Simulation summary

LAK predicts that Na7Co2O6 (C2/c, No. 15) has a unit cell volume (Z = 4) of 841.8 Å³ and a volume per atom of 14.03 Å³.
PBEsol gives MnFe2Co2 (P-1, No. 2) a unit cell volume of 109.5 Å³ and a number of atoms in the cell of 10.
r2SCAN+rVV10 predicts that RbB2F7 (P-42_1m, No. 113) has a conventional cell volume of 269.4 Å³ and a number of atoms in the cell of 20.
PET-OMat-S (machine-learned potential) gives TiNb4 (C2/m, No. 12) a conventional cell volume (10 atoms) of 180.7 Å³ and a volume per atom of 18.07 Å³.
SevenNet-l3i5+D3(BJ) (machine-learned potential) predicts that yttrium oxyiodide (R-3m, No. 166) has a unit cell volume (hexagonal axes, 18 atoms) of 415.7 Å³.
r²SCAN predicts that Sc2Zr2O7 (C2/m) has a volume of the unit cell of 323.9 Å³ and a number of atoms in the cell of 22.
r2SCAN+U+rVV10 gives beta-titanium(III) chloride a volume of the unit cell of 195.8 Å³ and a number of formula units Z of 2.
GFN1-xTB (tight binding) predicts that GaAl2PAs2 (Cm) has a unit cell volume of 265.0 Å³ and a number of atoms in the cell of 12.
r²SCAN gives PbZnSSe (Pmm2) a unit cell volume of 113.0 Å³ and a number of formula units Z of 1.
r²SCAN gives TiZrSnC (P6_3mc, No. 186) a volume of the conventional unit cell of 131.8 Å³ and a number of formula units Z of 2.
HISS gives Hf3TaPd2Sb6 (Fmm2) a volume of the unit cell of 1027 Å³ and a number of formula units Z of 4.
Buckingham (force field) gives titania (P3_221, No. 154) a volume of the conventional unit cell (Z = 3) of 192.6 Å³.
r²SCAN predicts that CaMg2GaN3 (P6_3/mmc, No. 194) has a conventional cell volume (Z = 2) of 175.8 Å³.
LAK gives iron phosphorus trisulfide (C2/m, No. 12) a conventional cell volume of 415.2 Å³, a number of formula units Z of 4 and a volume per atom of 20.76 Å³.
MACE-MPA-0 (machine-learned potential) predicts that Co3Ni2Si10 (C2/m, No. 12) has a unit cell volume (Z = 2) of 393.1 Å³ and a volume per atom of 13.10 Å³.
r²SCAN predicts that CrNiSi2 (R3, No. 146) has a unit-cell volume (hexagonal axes) of 559.2 Å³, a number of atoms in the cell of 48 and a volume per atom of 11.65 Å³.
r2SCAN+rVV10 gives TiTe (P63/mmc) a cell volume V (Z = 2) of 90.72 Å³.
r2SCAN+rVV10 predicts that BaAg2Se2 (I4/mmm) has a unit cell volume of 245.2 Å³, a number of atoms in the cell of 10 and a volume per atom of 24.52 Å³.
HSE12 gives Si3CSn2 (Imm2, No. 44) a conventional cell volume of 244.4 Å³ and a number of formula units Z of 2.
r²SCAN gives Sr8Cd2In2Sn3Si (Fmm2, No. 42) a cell volume of 2220 Å³, a number of formula units Z of 4 and a volume per atom of 34.68 Å³.
r²SCAN predicts that InB5As2Sb4 (P3m1, No. 156) has a conventional cell volume (Z = 1) of 227.3 Å³ and a volume per atom of 18.94 Å³.
LDA gives YAuS2 (R-3m, No. 166) a unit cell volume (hexagonal axes) of 298.2 Å³ and a number of atoms in the cell of 12.
HSE06 predicts that Na2PdH4 (I4/mmm) has a unit cell volume (Z = 2) of 184.9 Å³.
r²SCAN predicts that La2IrSn2 (C2/m, No. 12) has a volume of the unit cell (Z = 4) of 568.0 Å³.